Calculated properties

At the r2SCAN level, TiTaGe (P4/nmm) shows a total magnetic moment per formula unit of 0.00 μB.